Computed values

We ran r²SCAN on BaSr₂Cu₆Al₃ (space group C2/m, monoclinic) and found that its highest zone-centre vibration of the computed cell is 322.6 cm⁻¹ and its energy of mixing from BaCu2Al and SrCu2Al in the R-3m structure is 3.593 meV/atom.
We ran r²SCAN on Ca₃IrIn₃Ge₂ (space group P6̄2m, hexagonal) and found that its colour CIELAB (L*) is 77, its colour CIELAB (a*) is -4, its colour CIELAB (b*) is 2 and its colour CIELAB (C*) is 4.
When BiMnVO₅ (space group P1̄, triclinic) is calculated with r²SCAN+U, the bulk over shear modulus is 1.79, the longitudinal sound speed is 4.03 km/s, the transverse sound speed is 2.28 km/s, the mean sound speed is 2.53 km/s, the Debye temperature is 312 K and the minimum lattice thermal conductivity is 0.82 W/(m K).
We ran r²SCAN on Sc7Ag2Te2 (space group Imm2) and found that its elastic constant (C11) is 94.5 GPa, its elastic constant (C12) is 63.0 GPa, its elastic constant (C13) is 55.1 GPa, its elastic constant (C22) is 122 GPa, its elastic constant (C23) is 47.5 GPa and its elastic constant (C33) is 109 GPa.